First-principles data

| Formula | Symmetry | System | Theory | Remark | Result | experimental value |
|---|---|---|---|---|---|---|
| Sc-Zr-Rh-Zn compound ScZrRhZn | #99 | - | r²SCAN | - | ρλ product along the least favorable axis 20.4 ×10⁻¹⁶ Ω m² | - |
| Ru2Cu2Zn3Cd | Fmmm | -1% biaxial strain in the (001) plane | r²SCAN | - | lowest Γ-point phonon frequency excluding acoustic modes (imaginary reported as negative) 59.14 cm⁻¹ | - |
| CsRbNa2S2 | P4mm | neutral S vacancy (site 1 of 2), 48-atom cell, from the pure elements | N12 | doubtful: it includes the strain energy of another functional's geometry | defect formation energy 3.71 eV | - |
| AgMo3O6(PO4)2 | #11 | - | r2SCAN+U | - | electron effective mass 5.30 m_0 | - |
| Li3MgNi3O8 (lithium magnesium nickel oxide) | #1 | - | r2SCAN+U | - | NN Ni–O separation 1.84 Å; NN Li–O separation 1.95 Å; NN Mg–O separation 1.98 Å | - |
| KSmGeSe4 | #4 | - | r2SCAN+rVV10 shifted to the HSE06 gap | - | static refractive index n(0) 2.40; optical permittivity ε_opt 5.77; n at 589 nm 2.58; optical birefringence (λ → ∞) 0.132; double refraction for 589 nm light 0.186; energy at which direct absorption first reaches 1 per micrometre 2.74 eV | - |
| FeSbSe | #14 | V_{Se} center | r2SCAN with HSE06 band edges | - | unpaired-spin count for q = +1 1; unpaired-spin count for q = 0 2; unpaired-spin count for q = -1 1 | - |
| C3H6N4O5 | #14 | - | r2SCAN+rVV10 | - | number of 2p electrons per nitrogen atom in filled states 2.5; normalized first moment of the occupied N 2p projected density of states about the VBM -5.32 eV | - |
| Pr-Ni compound PrNi | #63 | - | r²SCAN | - | interband part of Im ε(ω) at a photon energy of 3 eV 14; interband part of Im ε(ω) at a photon energy of 5 eV 6.1 | - |
| rock-salt dysprosium monophosphide | - | - | r²SCAN | - | C_abs/V of a small sphere in water (400–700 nm) 12 μm²/μm³; C_abs/V of a small sphere in water (700–1350 nm) 4.9 μm²/μm³ | - |
| C10H4Cl2N2S | #2 | - | r2SCAN+rVV10 | - | rate of change of the band gap with pressure -153 meV/GPa; calculated volumetric deformation potential of the energy gap 1.83 eV; calculated change in the smallest direct energy gap per unit volumetric strain 1.83 eV; B 11.9 GPa | - |
| VO(AsO4) | P21/c | (010) surface | G₀W₀@r2SCAN, with the vacuum from r2SCAN | - | E_vac − E_CBM (G0W0, most stable face) 5.25 eV; surface ionisation potential of the most stable crystal face from one-shot GW 9.63 eV | - |
| Ag5Fe3F14 | R-3m | - | HSE06 | the magnetic order is undecided | magnetization M 0.00 Bohr magnetons per atom | Ag5Fe3F14 (phase not stated): saturation moment per atom 0.226 μB (powder, extrapolated to 0 K) |
| NaTaN2 (sodium tantalum nitride) | #166 | - | GGA-PBEsol | without LO-TO splitting | top zone-centre optical mode 664 cm⁻¹ | - |
| SrZn(AsO4)(OH) | #19 | - | r²SCAN | - | Vzz(Sr) -5.04 ×10²¹ V/m²; (Vxx − Vyy)/Vzz at the Sr site 0.32; modulus of the strontium nuclear quadrupole coupling e²Qq/h 37.1 MHz; Sr NQR frequency ν_NQR (highest line) 6.14 MHz; Vzz(Zn) -9.80 ×10²¹ V/m²; (Vxx − Vyy)/Vzz at the Zn site 0.29 | - |
| sellaite (magnesium difluoride) | - | - | HSE06 | - | calculated E_gap 9.47 eV | band gap 12.0 eV |